- WBaO4 in I41/amd, #141: r2SCAN meta-GGA frequency ω of the strongest infrared-active mode 828 cm-1, integrated IR intensity (strongest peak) 1665 km/mol, total intensity of the IR-active modes 3148 km/mol, max. polar LO freq. 913 cm-1
- Ti2ThO6 in C2/c, #15: r2SCAN meta-GGA frequency ω of the strongest infrared-active mode 276 cm-1, integrated IR intensity (strongest peak) 2583 km/mol, total intensity of the IR-active modes 13854 km/mol, max. polar LO freq. 815 cm-1
- NaGeSbO5 in C2/c, #15: r2SCAN meta-GGA frequency ω of the strongest infrared-active mode 765 cm-1, integrated IR intensity (strongest peak) 888 km/mol, total intensity of the IR-active modes 5046 km/mol, max. polar LO freq. 890 cm-1
- IrRuSrO6 in P312, #149: r²SCAN and HSE06 frequency ω of the strongest infrared-active mode 546 cm-1, integrated IR intensity (strongest peak) 5514 km/mol, total intensity of the IR-active modes 9828 km/mol, max. polar LO freq. 687 cm-1
- Na2Ni(SeO4)2·2H2O in P-1, #2: r²SCAN+U and HSE06 frequency ω of the strongest infrared-active mode 3408 cm-1, integrated IR intensity (strongest peak) 4658 km/mol, total intensity of the IR-active modes 14279 km/mol, max. polar LO freq. 3474 cm-1
- Y7LaO12 in C2/c, #15: r2SCAN meta-GGA frequency ω of the strongest infrared-active mode 354 cm-1, integrated IR intensity (strongest peak) 2541 km/mol, total intensity of the IR-active modes 16986 km/mol, max. polar LO freq. 614 cm-1
- SnCrAuS3 in Cmcm, #63: r²SCAN and PBEsol+U frequency ω of the strongest infrared-active mode 256 cm-1, integrated IR intensity (strongest peak) 621 km/mol, total intensity of the IR-active modes 2500 km/mol, max. polar LO freq. 367 cm-1
- PtGd2BaO5 in P4/mbm, #127: r²SCAN and HSE06 frequency ω of the strongest infrared-active mode 590 cm-1, integrated IR intensity (strongest peak) 1546 km/mol, total intensity of the IR-active modes 7162 km/mol, max. polar LO freq. 712 cm-1
- As2Se2S in C2/m, #12: r²SCAN+rVV10 and r²SCAN frequency ω of the strongest infrared-active mode 98 cm-1, integrated IR intensity (strongest peak) 952 km/mol, total intensity of the IR-active modes 3026 km/mol, max. polar LO freq. 345 cm-1
- AuPS2 in Pm, #6: r²SCAN+rVV10 and r²SCAN frequency ω of the strongest infrared-active mode 329 cm-1, integrated IR intensity (strongest peak) 500 km/mol, total intensity of the IR-active modes 1071 km/mol, max. polar LO freq. 613 cm-1
- Te2SO7 in Pmn21, #31: r²SCAN+rVV10 and r²SCAN frequency ω of the strongest infrared-active mode 601 cm-1, integrated IR intensity (strongest peak) 1078 km/mol, total intensity of the IR-active modes 10116 km/mol, max. polar LO freq. 1197 cm-1
- Sc4MgCaS8 in R3m, #160: r2SCAN meta-GGA frequency ω of the strongest infrared-active mode 214 cm-1, integrated IR intensity (strongest peak) 2643 km/mol, total intensity of the IR-active modes 8869 km/mol, max. polar LO freq. 412 cm-1